DFT results

[DFT-r2SCAN] Fe2Al3Si (Fd-3m): states at the Fermi level per eV per atom of its element (Fe 3d) = 0.60, states at the Fermi level per eV per atom of its element (Al 3p) = 0.11, states at the Fermi level per eV per atom of its element (Si 3p) = 0.12
[r2SCAN+rVV10] Sr5Sn2Sb6 (Pbam): mean Bader basin volume (Sr) = 21.1 Å³, mean Bader basin volume (Sn) = 29.4 Å³, mean Bader basin volume (Sb) = 47.0 Å³
[MACE-MPA-0 (machine-learned potential)] Y4LaIn3O12 (P-1) (remark: without LO-TO splitting): top optical phonon = 594 cm-1
[SevenNet-l3i5 (machine-learned potential)] CoPt2Ni (P2/m), +2.4% biaxial strain in the (001) plane, other dimensions held: lowest optical phonon at the zone centre (negative if imaginary) = 31.92 cm⁻¹